First-principles data

Mg8Pb (space group I4/mmm) by DFT (r2SCAN) => net moment per formula unit 0.00 μB
Bi4Ge3Te9 (space group R-3m) by r2SCAN+rVV10 => net moment 0.00 μB/formula unit